[HSE06 hybrid DFT] samarium selenite (Sm₂(SeO₃)₃) in P1̄ (remark: 4f levels left out): theoretical VBM–CBM gap = 5.30 eV
[r2SCAN meta-GGA] Rb₂IrBr₂F₄ in I4/mmm: μ_0M_s = 0.057 T
[r2SCAN meta-GGA] ScIrAl in P6̄2m: shortest Ir–Al distance = 2.56 Å, shortest Sc–Ir distance = 2.79 Å
[G0W0 from r2SCAN (with r2SCAN's spin-orbit coupling added)] Sc₂TeS₂ in Immm: theoretical G0W0+SOC direct band gap = 2.35 eV, theoretical ΔEg (direct minus fundamental, SOC-corrected G0W0) = 0.44 eV